Computed values

formula; symmetry; functional; result
NaCu3S; P4/nmm; r2SCAN+rVV10; "cell volume 141.3 Å³; number of atoms in the cell 10"
Sc6C2NS3; C2/m; r2SCAN; "cell volume 357.1 Å³; number of formula units Z 2"
KMgAs; P4/nmm; r2SCAN; "unit cell volume 160.3 Å³; number of atoms in the cell 6; volume per atom 26.72 Å³"
TaWCSi; R3m; r2SCAN; "volume of the conventional unit cell (hexagonal axes) 162.6 Å³; number of atoms in the cell 12; volume per atom 13.55 Å³"